| Crystal | Space group | Case | Functional | Remark | Result |
|---|---|---|---|---|---|
| NaInCr₂O₈·2H₂O | C2/m, No. 12 | - | DFT (r2SCAN) | - | magnitude of the In quadrupole coupling constant 20.7 MHz; highest ν_NQR(In) 3.41 MHz; chromium electric field gradient (Vzz) 0.49 ×10²¹ V/m²; Cr-site field-gradient asymmetry parameter 0.72; magnitude of the Cr quadrupole coupling constant 1.76 MHz; highest ν_NQR(Cr) 0.953 MHz |
| Zr₂AuGa₂ intermetallic | P4/mbm, No. 127 | - | DFT (r2SCAN) | metallic, and in good metals electrons carry most of the heat | K/G 1.57; speed of sound (longitudinal) 5.16 km s⁻¹; shear wave velocity 3.03 km s⁻¹; average sound velocity 3.36 km s⁻¹; Debye temperature 379 K; κph,min 0.90 W m-1 K-1 |
| SrPtCuGa₂ intermetallic | P4/nmm, No. 129 | (001)-plane biaxial strain: +1% | DFT (PBEsol) | - | energy relative to the unstrained structure 0.890 meV per atom; average in-plane stress (tensile positive) 0.590 GPa |
| Ga2SiTe | I-42d | - | phonons at Γ and the response to a field (r2SCAN) | - | total (electronic + ionic) dielectric constant passed to AMSET 14.7; effective polar optical phonon energy 23 meV |